According to r²SCAN, Hf3ZrPd2 [P4mm] has an ε″ (interband, 0.5 eV) of 31, an ε″ (interband, 0.75 eV) of 33, an ε″ (interband, 1 eV) of 31, an ε″ (interband, 1.25 eV) of 27, an ε″ (interband, 1.5 eV) of 25 and an ε″ (interband, 2 eV) of 30.
At the r²SCAN level, Lu2CH2 [P-3m1] shows an ε″ (interband, 0.5 eV) of 0.00, an ε″ (interband, 0.75 eV) of 0.06, an ε″ (interband, 1 eV) of 1.6, an ε″ (interband, 1.25 eV) of 6.9, an ε″ (interband, 1.5 eV) of 6.7 and an ε″ (interband, 2 eV) of 9.0.
At the r²SCAN level, Zr2Ru [I4/mmm] shows an ε″ (interband, 3 eV) of 22 and an ε″ (interband, 5 eV) of 11.
At the r²SCAN level, TiMnPt6 [P4/mmm] shows an ε″ (interband, 0.5 eV) of 20, an ε″ (interband, 0.75 eV) of 33, an ε″ (interband, 1 eV) of 38, an ε″ (interband, 1.25 eV) of 43, an ε″ (interband, 1.5 eV) of 36 and an ε″ (interband, 2 eV) of 39.